compound & symmetry & system & theory & remark & result \\
\hline
RhBa$_{2}$TeO$_{6}$ & R$\bar{3}$m, rhombohedral & - & HSE06 with spin–orbit coupling & - & thermopower S (undoped, a direction, 900 K) 708 μV K⁻¹ \\
amorphous Zr47Cu31Al13Ni9 & - & - & r²SCAN & a learned potential made the glass & density 6.79 g cm⁻³ \\
ordered Al$_{0.25}$In$_{0.75}$P & P$\bar{4}$3m, cubic & [111] axis strained by -3%, remaining dimensions unchanged & GGA-PBEsol & doubtful & static relative permittivity 12.6 \\
YNbC2 & R-3m & - & r²SCAN & - & G 154 GPa; Young modulus 372 GPa; lateral contraction ratio ν 0.21; density 6.45 g cm⁻³; incompressibility K 211 GPa; universal elastic anisotropy (A$_{U}$) 0.06 \\
ZnIn6Sn2 & C2/m & - & r²SCAN & - & 3d orbital population per Zn atom (occupied states) 10; zinc 3d band centre (filled states only, Fermi level at zero) -7.61 eV; 5s orbital population per In atom (occupied states) 1.4; indium 5s band centre (filled states only, Fermi level at zero) -4.45 eV; 5p orbital population per In atom (occupied states) 1.7; indium 5p band centre (filled states only, Fermi level at zero) -3.69 eV \\
Fe$_{4}$MnTi$_{3}$ & P4/mmm, tetragonal & - & r²SCAN & - & unscreened Drude ħω_p 3.96 eV; minimum unscreened ħω_p over polarizations 3.31 eV; first (lowest) plasmon energy 15.04 eV; α$_{s}$ (opaque sample) 43 %; visible light transmission (VLT) through a 10 nm film 26 %; hyperbolic window width 0.00 eV \\
beta-ZrNBr & - & carbon substitutional on nitrogen & r2SCAN+rVV10 with HSE06 band edges & further charges may be stable & ZPL energy for electron capture by the 0 charge state 1.47 eV; structural relaxation energy after a defect of charge 0 captures an electron 0.50 eV; average phonon energy for electron capture in charge state 0 53 meV; HR factor S, lower limit (e⁻ capture, charge state 0) 9.6; classical energy barrier to non-radiative electron capture by the defect in charge state 0 0.46 eV; peak photon energy emitted if electron capture by the 0 charge state is radiative 0.96 eV \\
PdRu$_{3}$Zr$_{2}$Si$_{3}$ & Amm2, orthorhombic & - & MACE-MPA-0 (machine-learned potential) & - & lowest Γ-point phonon frequency excluding acoustic modes (imaginary reported as negative) 85.95 cm⁻¹ \\
In$_{3}$Rh$_{2}$Zr$_{2}$ & C2/m, monoclinic & - & r²SCAN & - & average QTAIM atomic volume of Zr 15.7 Å^3; average QTAIM atomic volume of Rh 22.4 Å^3; average QTAIM atomic volume of In 21.0 Å^3 \\
YZnAl4 & Cmcm & - & r²SCAN & - & avg. Bader charge (Y) 1.48 e; avg. Bader charge (Zn) -1.80 e; avg. Bader charge (Al) 0.08 e \\
Zr$_{8}$C$_{5}$ & P4$_{3}$32, cubic & - & r²SCAN & - & formation energy from the elements -0.85 eV per atom \\
La5Ir3In2 & I213 & - & r²SCAN & - & ε$_{1}$ at 633 nm 6.2; imaginary part of the dielectric constant at a wavelength of 633 nm 14 \\
CrSnP$_{2}$O$_{8}$ & P2$_{1}$/m, monoclinic & - & r2SCAN+U & - & m$_{e}$* 0.64 m_e \\
NiBaF$_{5}$ & P2$_{1}$2$_{1}$2$_{1}$, orthorhombic & calculated at 300 K & r2SCAN+U & - & frequency below which phonons contribute 50% of κ$_{L}$ in 100 nm grains 49 cm⁻¹; frequency below which phonons contribute 90% of κ$_{L}$ in 100 nm grains 106 cm⁻¹ \\
Co$_{8}$Y$_{3}$LaP$_{8}$ & P4/mmm, tetragonal & - & r²SCAN & - & K$_{0}$ 143 GPa \\
Na$_{2}$RbSbCl$_{6}$ & R3, rhombohedral & - & r2SCAN+rVV10 shifted to the HSE06 gap & - & refractive index for 589 nm light polarised normal to the c axis 1.88; refractive index along the c axis at 589 nm 1.85 \\